First-principles data

PET-OMat-S (machine-learned potential) gives CSi5Sn4 in P1, #1 a volume of the conventional unit cell of 230.8 Å³ and a number of atoms in the cell of 10.
r2SCAN meta-GGA gives TiPt2Cu in Pmmn a volume of the conventional unit cell of 114.2 Å³ and a number of atoms in the cell of 8.
r2SCAN meta-GGA gives Ni2Sb2SrZr in R3m, #160 a cell volume (hexagonal axes) of 400.3 Å³ and a number of formula units Z of 3.
r²SCANh gives BaCa3La2Sb2O12 in P1 a unit-cell volume of 281.2 Å³ and a number of formula units Z of 1.
r2SCAN meta-GGA predicts that CaMgSn5 in Cmmm has a unit cell volume (Z = 2) of 390.2 Å³.
r2SCAN meta-GGA predicts that SrZrF6 in Fm-3m has a conventional cell volume of 696.3 Å³, a number of atoms in the cell of 32 and a volume per atom of 21.76 Å³.
HSEsol predicts that In2Sn in C2/m (remark: doubtful: it relaxed to a cell whose proportions differ from the given one's by over 8%) has a unit cell volume (12 atoms) of 308.7 Å³.
DFT (PBEsol) predicts that B2ClLaO4 in C2, #5 has a unit cell volume (32 atoms) of 425.6 Å³ and a volume per atom of 13.30 Å³.
DFT (PBEsol) predicts that RuSi2 in Fm-3m, #225 has a cell volume V (Z = 4) of 178.2 Å³.
MACE-MPA-0 (machine-learned potential) predicts that CN2TaV2 in Amm2, #38 has a volume of the unit cell of 116.1 Å³ and a number of atoms in the cell of 12.
HSE06 hybrid DFT gives AlHf3N in Cmcm, #63 a unit-cell volume of 333.7 Å³ and a number of atoms in the cell of 20.
r²SCAN0 predicts that Ba7Br48Ca16Hg in P31m, #157 has a volume of the conventional unit cell (Z = 1) of 2640 Å³ and a volume per atom of 36.66 Å³.
r2SCAN meta-GGA predicts that Hf2N in P-3m1 has a unit cell volume (Z = 1) of 46.50 Å³ and a volume per atom of 15.50 Å³.
r²SCAN+rVV10 predicts that BrGaO in Pca2_1, #29 has a volume of the conventional unit cell (Z = 4) of 253.2 Å³.
rev-vdW-DF2 predicts that CdO6Sn5 in P4mm, #99 has a unit cell volume (12 atoms) of 216.7 Å³.
PBE+U predicts that Ca4Ni2O7 in Cmce, #64 has a cell volume of 644.8 Å³ and a number of formula units Z of 4.
r²SCAN+D3(BJ) gives Pd3Ag in Cmmm a unit cell volume of 121.1 Å³ and a number of atoms in the cell of 8.
PET-OMAD-S (machine-learned potential) gives Ga4LuTi2 in I4/mmm, #139 a conventional cell volume of 234.7 Å³ and a number of atoms in the cell of 14.
SOGGA gives InPt3 in I4/mmm, #139 a cell volume V of 252.8 Å³ and a number of formula units Z of 4.
r2SCAN meta-GGA gives Na2Lu4Si8PN17 in P1 a cell volume V (Z = 1) of 377.3 Å³.
DFT (PBEsol) predicts that Na2Rb2SeTe in P4mm, #99 has a cell volume of 200.0 Å³ and a number of formula units Z of 1.
Stillinger-Weber (force field) predicts that Cd2Hg3Se2Te3 in Cm, #8 has a unit-cell volume of 626.4 Å³, a number of formula units Z of 2 and a volume per atom of 31.32 Å³.
r2SCAN meta-GGA predicts that La3Na4O24SrTa2V6 in R32, #155 has a cell volume V (hexagonal axes) of 1375 Å³ and a number of formula units Z of 3.
HSE06 hybrid DFT predicts that BaN2 in C2/c, #15 has a cell volume V of 222.2 Å³ and a number of atoms in the cell of 12.